Computed values

PBEsol+DMFT predicts that B27 TiSi ((100) plane strained biaxially by +1.6%) has a Sommerfeld coefficient γ of 1.306 mJ/(mol K²). r2SCAN meta-GGA gives NASICON-type MgTi4(PO4)6 a CV,m at 50 K of 66 J/(mol K), a CV,m at 100 K of 203 J/(mol K), a CV,m at 200 K of 424 J/(mol K), a CV,m at 298 K of 556 J/(mol K), a CV,m at 600 K of 749 J/(mol K) and a CV,m at 1000 K of 822 J/(mol K). PBEsol+DMFT gives T′-phase La2CuO4 ((001) plane strained biaxially by +1%) (remark: doubtful: the run may have ended in a false, metastable or unconverged electronic or spin state) a Sommerfeld coefficient γ of 2.485 mJ/(mol K²). r2SCAN meta-GGA predicts that Nb2WMn (Fm-3m) has an energy above the ground-state hull of 97 meV/atom, a cohesive energy Ec of 5.96 eV atom⁻¹, a DOS at the Fermi level of 0.61 per eV per atom, an unrenormalized Sommerfeld coefficient γ0 of 5.80 mJ/(mol K²), a density of 10.94 g/cm3 and a formation energy with SOC of 0.063 eV atom⁻¹. r2SCAN meta-GGA predicts that Ca2Hf7O16 (R-3) has a CV,m at 50 K of 75 J/(mol K), a CV,m at 100 K of 205 J/(mol K), a CV,m at 200 K of 385 J/(mol K), a CV,m at 298 K of 480 J/(mol K), a CV,m at 600 K of 580 J/(mol K) and a CV,m at 1000 K of 608 J/(mol K). r2SCAN meta-GGA gives Rh18Zn11B8 (P4/mbm) an energy above the ground-state hull of 6 meV/atom, a cohesive energy Ec of 4.90 eV atom⁻¹, a DOS at the Fermi level of 0.26 per eV per atom, an unrenormalized Sommerfeld coefficient γ0 of 22.6 mJ/(mol K²) and a density of 9.87 g/cm3. r2SCAN meta-GGA predicts that MgMnInS4 (Imma) has an energy above the ground-state hull of 52 meV/atom, a cohesive energy Ec of 3.78 eV atom⁻¹, a DOS at the Fermi level of 0.17 per eV per atom, an unrenormalized Sommerfeld coefficient γ0 of 2.73 mJ/(mol K²) and a density of 3.64 g/cm3. In the lab, PuSi2 (I41/amd) shows a density of 9.08 g/cm³ (ThSi2 type, X-ray density). r2SCAN meta-GGA predicts that PuSi2 (I41/amd) has an energy above the ground-state hull of 21 meV/atom, a cohesive energy Ec of 4.78 eV atom⁻¹, a DOS at the Fermi level of 0.47 per eV per atom, an unrenormalized Sommerfeld coefficient γ0 of 3.30 mJ/(mol K²), a density of 8.79 g/cm3 and a formation energy with SOC of -0.573 eV atom⁻¹.